Computed values

C10H32CoN6O16S2 (P-1)
functional: r2SCAN+U+rVV10
enthalpy of formation: -0.73 eV/atom

double perovskite Ba2NbO6Y
functional: DFT (r2SCAN)
enthalpy of formation: -3.40 eV/atom

LiNaO4S (I-4)
functional: MACE-MPA-0 (machine-learned potential)
enthalpy of formation: -2.01 eV/atom

Cs2Ag2Cu2TaVTe8 (P21)
functional: r2SCAN+rVV10
enthalpy of formation: -0.53 eV/atom

AsCdLuSe (Pnma)
functional: r2SCAN+rVV10
enthalpy of formation: -1.17 eV/atom

Y2Te3 (Fddd)
functional: hybrid DFT (HSE06)
enthalpy of formation: -1.68 eV/atom

As4NiPd3Zr3 (Pm)
functional: DFT (r2SCAN)
enthalpy of formation: -0.91 eV/atom

HgS6Zn5 (C222)
functional: DFT (r2SCAN)
enthalpy of formation: -0.86 eV/atom

Ga3Mn2 (P4/m)
functional: DFT (r2SCAN)
enthalpy of formation: -0.17 eV/atom

NaLiS (P4/nmm)
functional: r2SCAN+rVV10
enthalpy of formation: -1.36 eV/atom

Al2As6BGa3 (P3m1)
functional: BEEF-vdW
enthalpy of formation: -0.22 eV/atom

LaMn2Si2 (I4/mmm)
functional: DFT (PBEsol)
enthalpy of formation: -0.53 eV/atom

Ca2NSbSr (P4/mmm)
functional: hybrid DFT (HSE06)
enthalpy of formation: -1.09 eV/atom

LiTl2CuTe2 (Ibam)
functional: r2SCAN+rVV10
enthalpy of formation: -0.44 eV/atom

ordered Sr0.5Ca0.5GaSi (P63/mmc)
functional: DFT (r2SCAN)
enthalpy of formation: -0.55 eV/atom

CuGaV2 (P4/mmm)
functional: DFT (r2SCAN)
enthalpy of formation: -0.16 eV/atom

Fe2Ir3Zn (P4/mmm)
functional: DFT (r2SCAN)
enthalpy of formation: -0.21 eV/atom

In2Na3O6Pd (C2/m)
functional: DFT (r2SCAN)
enthalpy of formation: -1.57 eV/atom

ordered ZnSe0.25S0.5Te0.25 (Pmm2)
functional: rVV10
enthalpy of formation: -0.50 eV/atom

S6Sn2Ta (C2/m)
functional: DFT (LDA)
remark: doubtful: it includes the strain energy of another functional's geometry
enthalpy of formation: -0.68 eV/atom

CuGe2P3 (Imm2)
functional: r2SCAN-L
enthalpy of formation: -0.11 eV/atom

D03 LaMg3
functional: DFT (r2SCAN)
enthalpy of formation: -0.15 eV/atom
measured: formation enthalpy = -12.9 kcal/mol (298 K)

CuPtSn8 (C222)
functional: PET-MAD-S 1.6 (machine-learned potential)
enthalpy of formation: -0.03 eV/atom

Cu2TeI6 (R-3)
functional: BEEF-vdW
enthalpy of formation: -0.35 eV/atom

Ag2AuSn3 (P63/mmc)
functional: MS2
remark: doubtful: it includes the strain energy of another functional's geometry
enthalpy of formation: -0.11 eV/atom

Fe3La2Sn5 (C2/m)
functional: DFT (r2SCAN)
enthalpy of formation: -0.26 eV/atom

Bi2O4Sr (R-3m)
functional: DFT (LDA)
enthalpy of formation: -1.97 eV/atom

AsSe6IF6 (P2/c)
functional: r2SCAN+rVV10
enthalpy of formation: -1.20 eV/atom

MoTe8Ti2Zr (P2/m)
functional: r2SCAN+rVV10
remark: doubtful
enthalpy of formation: -0.70 eV/atom

CoF6RbRu (P-1)
functional: r2SCAN+U
enthalpy of formation: -2.33 eV/atom

C17H18O5 (C2)
functional: r2SCAN+rVV10
enthalpy of formation: -0.27 eV/atom

Sn3Si (P-4m2)
functional: r2SCAN+rVV10
enthalpy of formation: 0.11 eV/atom